Within r²SCAN with spin–orbit coupling, C<sub>14</sub>H<sub>26</sub>N<sub>2</sub>O<sub>12</sub>Zn (P-1, No. 2) is found to have a valence spin splitting of 0.00 meV, a valence spin splitting coefficient α of 0.00 eV Å, a conduction spin splitting of 0.00 meV and a conduction spin splitting coefficient α of 0.00 eV Å.
Mg<sub>4</sub>NF<sub>5</sub> (C2/m, No. 12) was studied in r²SCAN with spin–orbit coupling, where its valence spin splitting equals 0.00 meV, its valence spin splitting coefficient α equals 0.00 eV Å, its conduction spin splitting equals 0.00 meV and its conduction spin splitting coefficient α equals 0.00 eV Å.
Within r²SCAN with spin–orbit coupling, Na<sub>2</sub>LiAlAs<sub>2</sub> (Cmce, No. 64) is found to have a valence spin splitting of 0.00 meV, a valence spin splitting coefficient α of 0.00 eV Å, a conduction spin splitting of 0.00 meV and a conduction spin splitting coefficient α of 0.00 eV Å.
C<sub>10</sub>H<sub>16</sub>B<sub>2</sub>Cl<sub>6</sub>P<sub>2</sub> (Cmc2<sub>1</sub>, No. 36) was studied in r²SCAN with spin–orbit coupling, where its valence spin splitting equals 0.00 meV and its conduction spin splitting equals 0.00 meV.
Within r²SCAN with spin–orbit coupling, C13H9F2NO (P-1) is found to have a valence spin splitting of 0.00 meV, a valence spin splitting coefficient α of 0.00 eV Å, a conduction spin splitting of 0.00 meV and a conduction spin splitting coefficient α of 0.00 eV Å.
Within r²SCAN with spin–orbit coupling, Tl2Zn(SeO4)2·6H2O (P21/c) is found to have a valence spin splitting of 0.00 meV, a valence spin splitting coefficient α of 0.00 eV Å, a conduction spin splitting of 0.00 meV and a conduction spin splitting coefficient α of 0.00 eV Å.
Within r²SCAN with spin–orbit coupling, Sr<sub>2</sub>PbBiP (P2<sub>1</sub>/m, No. 11) is found to have a valence spin splitting of 0.00 meV, a valence spin splitting coefficient α of 0.00 eV Å, a conduction spin splitting of 0.00 meV and a conduction spin splitting coefficient α of 0.00 eV Å.
Within r²SCAN with spin–orbit coupling, SnNbF<sub>7</sub> (P2<sub>1</sub>/m, No. 11) is found to have a valence spin splitting of 0.00 meV, a valence spin splitting coefficient α of 0.00 eV Å, a conduction spin splitting of 0.00 meV and a conduction spin splitting coefficient α of 0.00 eV Å.
RbLi2TeCl (I4mm) was studied in r²SCAN with spin–orbit coupling, where its valence spin splitting equals 0.00 meV and its conduction spin splitting equals 0.00 meV.
Within r²SCAN with spin–orbit coupling, AsSeBr (P2<sub>1</sub>/m, No. 11) is found to have a valence spin splitting of 0.00 meV, a valence spin splitting coefficient α of 0.00 eV Å, a conduction spin splitting of 0.00 meV and a conduction spin splitting coefficient α of 0.00 eV Å.
Within r²SCAN with spin–orbit coupling, RbTlTeSe<sub>4</sub> (Cm, No. 8) is found to have a valence spin splitting of 46 meV and a conduction spin splitting of 28 meV.
Cs<sub>4</sub>H<sub>2</sub>ClF (Imma, No. 74) was studied in r²SCAN with spin–orbit coupling, where its valence spin splitting equals 0.00 meV, its valence spin splitting coefficient α equals 0.00 eV Å, its conduction spin splitting equals 0.00 meV and its conduction spin splitting coefficient α equals 0.00 eV Å.
CH<sub>2</sub>ClI (Pna2<sub>1</sub>, No. 33) was studied in r²SCAN with spin–orbit coupling, where its valence spin splitting equals 35 meV, its valence spin splitting coefficient α equals 0.29 eV Å, its conduction spin splitting equals 20 meV and its conduction spin splitting coefficient α equals 0.29 eV Å.
Within r²SCAN with spin–orbit coupling, KTlCaCl<sub>6</sub> (P-31c, No. 163) is found to have a valence spin splitting of 0.00 meV, a valence spin splitting coefficient α of 0.00 eV Å, a conduction spin splitting of 0.00 meV and a conduction spin splitting coefficient α of 0.00 eV Å.
CaMg<sub>2</sub>Cl<sub>6</sub>·12H<sub>2</sub>O (R-3, No. 148) was studied in r²SCAN with spin–orbit coupling, where its valence spin splitting equals 0.00 meV, its valence spin splitting coefficient α equals 0.00 eV Å, its conduction spin splitting equals 0.00 meV and its conduction spin splitting coefficient α equals 0.00 eV Å.
Within r²SCAN with spin–orbit coupling, C<sub>18</sub>H<sub>15</sub>Br<sub>2</sub>NO<sub>2</sub> (Pc, No. 7) is found to have a valence spin splitting of 1 meV and a conduction spin splitting of 0.00 meV.
Ga<sub>2</sub>(TeO<sub>3</sub>)<sub>3</sub>·3H<sub>2</sub>O (R3c, No. 161) was studied in r²SCAN with spin–orbit coupling, where its valence spin splitting equals 3 meV and its conduction spin splitting equals 11 meV.
SrAg<sub>2</sub>GeSe<sub>2</sub>S<sub>2</sub> (C2, No. 5) was studied in r²SCAN with spin–orbit coupling, where its valence spin splitting equals 0.00 meV, its conduction spin splitting equals 0.00 meV and its conduction spin splitting coefficient α equals 0.14 eV Å.
Within r²SCAN with spin–orbit coupling, K<sub>4</sub>Nb<sub>8</sub>SiO<sub>18</sub>(PO<sub>4</sub>)<sub>4</sub> (P-4m2, No. 115) is found to have a valence spin splitting of 0.00 meV, a conduction spin splitting of 0.00 meV and a conduction spin splitting coefficient α of 0.08 eV Å.
Within r²SCAN with spin–orbit coupling, Cs2ZrGe2O7 (C2/c) is found to have a valence spin splitting of 0.00 meV, a valence spin splitting coefficient α of 0.00 eV Å, a conduction spin splitting of 0.00 meV and a conduction spin splitting coefficient α of 0.00 eV Å.
RaLuF<sub>5</sub> (C2/c, No. 15) was studied in r²SCAN with spin–orbit coupling, where its valence spin splitting equals 0.00 meV, its valence spin splitting coefficient α equals 0.00 eV Å, its conduction spin splitting equals 0.00 meV and its conduction spin splitting coefficient α equals 0.00 eV Å.
Within r²SCAN with spin–orbit coupling, RbGe<sub>2</sub>Cl<sub>5</sub> (Cmcm, No. 63) is found to have a valence spin splitting of 0.00 meV, a valence spin splitting coefficient α of 0.00 eV Å, a conduction spin splitting of 0.00 meV and a conduction spin splitting coefficient α of 0.00 eV Å.
Fr<sub>3</sub>IBr<sub>2</sub> (P-3m1, No. 164) was studied in r²SCAN with spin–orbit coupling, where its valence spin splitting equals 0.00 meV, its valence spin splitting coefficient α equals 0.00 eV Å, its conduction spin splitting equals 0.00 meV and its conduction spin splitting coefficient α equals 0.00 eV Å.
Within r²SCAN with spin–orbit coupling, Li<sub>2</sub>Pb<sub>2</sub>O<sub>3</sub> (P2<sub>1</sub>/c, No. 14) is found to have a valence spin splitting of 0.00 meV, a valence spin splitting coefficient α of 0.00 eV Å, a conduction spin splitting of 0.00 meV and a conduction spin splitting coefficient α of 0.00 eV Å.